Computed values

We ran DFT-r2SCAN on Ag₃AsS₂Te₂ (C2, #5) and found that its unit-cell volume (Z = 2) is 411.6 Å³ and its volume per atom is 25.72 Å³.